Calculated properties

[r²SCAN] W2SiO6 (space group R3m): ρ_calc = 6.86 g/cm^3, E_hull (compound itself excluded from the hull) = 133 meV atom⁻¹, cohesive energy = 6.46 eV atom⁻¹
[the study of adsorption in HSE06 (starting from r2SCAN+rVV10's structures)] ScInTe3 (space group R3m), (11-20) slab: DFT-HSE06 adsorption energy of atomic oxygen = 0.20 eV, DFT-HSE06 adsorption energy of atomic sulfur = -0.51 eV, E_ads(O) − E_ads(S) (HSE06) = 0.707 eV